crystal, symmetry, theory, reflectance contrast between polarisations at 555 nm [points]
Ba₂SnSbO₆, Fm3̄m, r²SCAN, 0
Sr₄Ta₃VO₁₂, Im3̄m, r²SCAN, 0